First-principles data

1. tetragonal MnFe6PtN2 (space group P4/mmm): DFT (PBE) volumetric mass density 9.04 g/cm^3, energy above the lowest-energy combination of other phases 20 meV/atom, cohesive energy (E_coh) 5.08 eV atom⁻¹, electronic density of states at the Fermi level N(E_F) 0.64 per eV per atom
2. hexagonal SrNi2Pd3 (space group P6/mmm): DFT (r2SCAN) volumetric mass density 8.52 g/cm^3, cohesive energy (E_coh) 4.13 eV atom⁻¹, electronic density of states at the Fermi level N(E_F) 0.842 per eV per atom
3. orthorhombic NaBeN (space group Pnma): DFT (r2SCAN) volumetric mass density 2.23 g/cm^3, energy above the lowest-energy combination of other phases 38 meV/atom, cohesive energy (E_coh) 3.93 eV atom⁻¹
4. monoclinic Li4SbS2Br3 (space group P2_1/m): DFT (r2SCAN) volumetric mass density 3.56 g/cm^3, energy above the lowest-energy combination of other phases 32 meV/atom, cohesive energy (E_coh) 3.20 eV atom⁻¹
5. monoclinic indium antimonate (space group P2/c): optB86b-vdW volumetric mass density 6.76 g/cm^3, energy above the lowest-energy combination of other phases 5 meV/atom; vs experimental value: InSbO4 (tetragonal, P42/mnm): density = 6.89 g/cm³ (calculated from lattice parameters)
6. tetragonal BaLa2ZnS5 (space group I4/mcm): DFT (r2SCAN) volumetric mass density 4.85 g/cm^3, energy above the lowest-energy combination of other phases -9 meV/atom, cohesive energy (E_coh) 5.09 eV atom⁻¹
7. trigonal SrMg2N2 (space group P-3m1): DFT (PBE) volumetric mass density 3.72 g/cm^3, energy above the lowest-energy combination of other phases -17 meV/atom, cohesive energy (E_coh) 3.72 eV atom⁻¹
8. TaCoSi (space group P-62m), no spin: DFT (r2SCAN) volumetric mass density 11.29 g/cm^3, cohesive energy (E_coh) 6.33 eV atom⁻¹, electronic density of states at the Fermi level N(E_F) 0.596 per eV per atom
9. monoclinic Sn2GeBr6 (space group C2/m): r²SCAN+rVV10 volumetric mass density 4.95 g/cm^3, energy above the lowest-energy combination of other phases 3 meV/atom, cohesive energy (E_coh) 2.95 eV atom⁻¹
10. tetragonal Ta2RuAl (space group I4/mmm): DFT (PBEsol) volumetric mass density 12.91 g/cm^3, nearest-neighbor distance averaged over all atoms 2.724 Å, a 3.853 Å, lattice constant c 8.489 Å, mean distance between the aluminum site and the 12 closest atoms 2.819 Å
11. cubic Th2SbTe (space group Fm-3m): DFT (r2SCAN) volumetric mass density 10.28 g/cm^3, energy above the lowest-energy combination of other phases 52 meV/atom, cohesive energy (E_coh) 5.29 eV atom⁻¹, electronic density of states at the Fermi level N(E_F) 0.62 per eV per atom
12. tetragonal CuZnAsSe4 (space group I-4): r²SCAN+rVV10 volumetric mass density 5.45 g/cm^3, cohesive energy (E_coh) 3.10 eV atom⁻¹
13. AuCdSn2 (space group P-6m2), P-6m2 order with 75% unlike pairs: DFT (PBE) volumetric mass density 8.744 g/cm^3, nearest-neighbor distance averaged over all atoms 2.897 Å, a 4.537 Å, lattice constant c 23.30 Å
14. HfOsBe (space group Pnma): DFT (r2SCAN) volumetric mass density 14.70 g/cm^3, cohesive energy (E_coh) 6.58 eV atom⁻¹, electronic density of states at the Fermi level N(E_F) 0.37 per eV per atom
15. hexagonal Li2Sm (space group P6_3/mmc): DFT (r2SCAN) volumetric mass density 3.66 g/cm^3, electronic density of states at the Fermi level N(E_F) 0.597 per eV per atom
16. Ba3Tm2S6 (space group Cmcm): hybrid DFT (HSE06) volumetric mass density 5.11 g/cm^3, energy above the lowest-energy combination of other phases 103 meV/atom